Computed values

ordered InP0.2As0.6Sb0.2 [No. 44]
functional: r²SCAN0
calculated band gap: 1.02 eV

NbCrMnGaC2 [No. 187]
functional: r2SCAN
calculated band gap: 0.00 eV

Zn0.756Sn0.244S [F-43m], random alloy
functional: HSE06
remark: The cell didn't keep the structure that is given, since its atoms moved up to 1.7 Å from their sites, so its values are those of a distorted form
calculated band gap: 1.65 eV

FeBeSi [I4mm]
functional: HSE06
calculated band gap: 1.53 eV

AgCuNiSn [No. 40]
functional: WC
calculated band gap: 0.00 eV

BaRh2Al3 [Cmcm]
functional: r2SCAN
calculated band gap: 0.00 eV

jokokuite (MnSO4·5H2O)
functional: HSE06
calculated band gap: 5.19 eV

BaOs2F12 [No. 2]
functional: HSE06
calculated band gap: 3.68 eV

TlVBr2F [No. 123]
functional: HSE06
calculated band gap: 2.06 eV

La6FeCl11 [No. 12]
functional: HSE06
calculated band gap: 0.76 eV

ordered Pb2Si0.5Ge2.5 [No. 8]
functional: HSE06
calculated band gap: 0.00 eV

CdC4O4 [No. 140]
functional: HSE06 with spin-orbit coupling
calculated band gap: 2.23 eV

In3Al2B3P8 [No. 16], (010) in-plane biaxial strain of +2%
functional: M08-HX
calculated band gap: 3.33 eV

AlB4N5 [No. 160], biaxially strained by +1% in the (0001) plane, cell otherwise fixed
functional: r²SCAN+rVV10
calculated band gap: 3.57 eV

Sc6GeS5 [No. 12]
functional: HSE06
calculated band gap: 0.00 eV

gamma′-Pt3Al, (110) in-plane biaxial strain of -0.8%
functional: HSE06
calculated band gap: 0.00 eV

ordered Cs0.5K1.5S [No. 115]
functional: HSE06
calculated band gap: 2.90 eV

CsZn2AlTe4 [No. 13]
functional: HSEsol
calculated band gap: 2.98 eV

TiMo2Si2C5 [No. 156]
functional: r2SCAN
calculated band gap: 0.00 eV

TlIn3F10 [No. 51]
functional: HSE06
calculated band gap: 5.00 eV

Sc2HfO [No. 65]
functional: HSE06
calculated band gap: 0.00 eV

La2STeH2 [No. 164], +2% [1-100] uniaxial strain
functional: GW (G₀W₀@r²SCAN)
calculated band gap: 2.96 eV

BaUO4 [Pbcm]
functional: HSE06
calculated band gap: 4.04 eV

Cd2Mg4S5Se [No. 156]
functional: PBE0
calculated band gap: 2.98 eV

Ga2TaAsO8 [Cmmm], -3.6% biaxial strain in the (010) plane, other dimensions held
functional: HSE06
calculated band gap: 3.58 eV

Cu3Au-type TiIr3, external pressure of 4 GPa
functional: MS-B86bl
calculated band gap: 0.00 eV

ordered Cd0.25Hg0.25Zn0.5S [No. 121], at the lattice parameters of MgHgZn2S4
functional: r2SCAN
calculated band gap: 1.49 eV

ZnGa2SnP4 [No. 7]
functional: HSE06+D3
calculated band gap: 1.79 eV

FeZr2F11 [No. 72]
functional: HSE06
calculated band gap: 5.13 eV

BaAg6O4 [No. 52]
functional: HSE06
calculated band gap: 2.08 eV

Ru5Ni [P-6m2], at 5 GPa
functional: PBEsol
calculated band gap: 0.00 eV

Mn2RhSe4 [No. 12], uud state
functional: PBEsol
calculated band gap: 0.00 eV